DFT results

La3RhGa3Sn2 (P-62m) by r2SCAN → N_5d(E_F) of La in states/(eV·La atom) 0.54, N_4f(E_F) of La in states/(eV·La atom) 0.054, N_4d(E_F) of Rh in states/(eV·Rh atom) 0.57, N_4s(E_F) of Ga in states/(eV·Ga atom) 0.080, N_4p(E_F) of Ga in states/(eV·Ga atom) 0.21, N_5s(E_F) of Sn in states/(eV·Sn atom) 0.037
Zr2Ru (I4/mmm, tetragonal) by r2SCAN → Bader volume averaged over Zr sites 16.7 Å3, Bader volume averaged over Ru sites 23.2 Å3
barium metaniobate(1 2 0) slab (Pbam, orthorhombic) by r2SCAN → E_surf 0.8 J/m2
CuZn5 (R32, rhombohedral) by PBEsol → lowest Γ-point phonon frequency excluding acoustic modes (imaginary reported as negative) 100.9 cm-1